Ga2FeCe [Cmcm] by PBEsol → volume of the conventional unit cell (Z = 4) 279.8 Å³, volume per atom 17.49 Å³
Sn3In5AuNi3 [Cm] by SevenNet-0 (machine-learned potential) → cell volume 512.6 Å³, number of formula units Z 2
Rb6TeSF2 [Fm-3m] by PET-MAD-S 1.6+D3(BJ) (machine-learned potential) → cell volume V 1237 Å³, number of formula units Z 4, volume per atom 30.92 Å³
Dy4Ba3O9 [R-3c] by r2SCAN → volume of the conventional unit cell (hexagonal axes, 96 atoms) 1631 Å³
Ge7Si [P3m1] by PET-OMAD-S (machine-learned potential) → unit-cell volume 178.9 Å³, number of formula units Z 1
Cu2FeSnS4 [I-42m] by SevenNet-0 (machine-learned potential) → unit-cell volume (Z = 2) 319.9 Å³
AlIn3As4 [Pmm2] by LDA → unit cell volume (8 atoms) 209.2 Å³
ZnZr6N [R-3] by r2SCAN → unit-cell volume (hexagonal axes) 476.2 Å³, number of formula units Z 3
Ti8CaBa7O24 [R3m] by r2SCAN+rVV10 → unit cell volume (hexagonal axes) 1519 Å³, number of formula units Z 3
Al2InB3N6 [Amm2] by PET-OMAD-S+D3(BJ) (machine-learned potential) → unit-cell volume (Z = 2) 232.6 Å³
La2YP3 [I4/mmm] by r2SCAN+rVV10 → unit cell volume 313.4 Å³, number of formula units Z 2, volume per atom 26.12 Å³
L12 Pt3Ag by PBEsol → volume of the conventional unit cell 61.10 Å³, number of atoms in the cell 4
HgMg3Te2Se2 [Cmm2] by PBEsol → unit cell volume 480.9 Å³, number of formula units Z 2, volume per atom 30.06 Å³
NbSiAs [P4/nmm] by PBEsol → volume of the conventional unit cell (Z = 2) 95.10 Å³
Te2AsPCl2 [Cm] by PET-MAD-S 1.6+D3(BJ) (machine-learned potential) → unit cell volume (Z = 4) 635.0 Å³
Al10InMg [C2/m] by MACE-MPA-0 (machine-learned potential) → conventional cell volume 424.8 Å³, number of atoms in the cell 24
Ti2O (dititanium monoxide) [Cmcm] by LDA → volume of the unit cell 136.9 Å³, number of formula units Z 4
Sn2PtFe9 [Cmmm] by MACE-MPA-0 (machine-learned potential) → conventional cell volume 328.4 Å³, number of formula units Z 2
Zr4C2PSe [P-6m2] by PBEsol → volume of the conventional unit cell (Z = 1) 125.4 Å³
CaBi2F8 [I4/mmm] by PBEsol → cell volume V (Z = 2) 344.2 Å³, volume per atom 15.65 Å³
ZnFeMn6N2 [P4/mmm] by r2SCAN → unit cell volume (10 atoms) 122.0 Å³, volume per atom 12.20 Å³
LaGd4Y3O8Te2F4 [P4mm] by r2SCAN → unit cell volume 365.2 Å³, number of formula units Z 1
KPtIr2O6 [Cmmm] by PBEsol → volume of the conventional unit cell 237.8 Å³, number of formula units Z 2
AuGd3O6 [P-1] by r2SCAN → volume of the unit cell 141.0 Å³, number of atoms in the cell 10, volume per atom 14.10 Å³
AgCu9 [Cmmm] by EAM (force field) → unit cell volume (Z = 2) 248.1 Å³
LaSBr (lanthanum sulfobromide) [Pmn2_1] by PBE → unit cell volume (6 atoms) 182.0 Å³
SnV3Sc2 [P6_3/mmc] by PBE → cell volume V (Z = 2) 217.6 Å³
zinc-blende cadmium(II) selenide [F-43m] by PBEsol → volume of the conventional unit cell (8 atoms) 225.9 Å³
Al2GaInN4 [Cm] by PBE → unit cell volume (16 atoms) 194.9 Å³
VCr3 [Fm-3m] by LDA → unit cell volume (16 atoms) 179.6 Å³
AlInPt6 [P4/mmm] by r2SCAN → unit-cell volume 123.9 Å³, number of atoms in the cell 8
GaInPSb [P3m1] by PBE → volume of the unit cell 228.8 Å³, number of atoms in the cell 8, volume per atom 28.60 Å³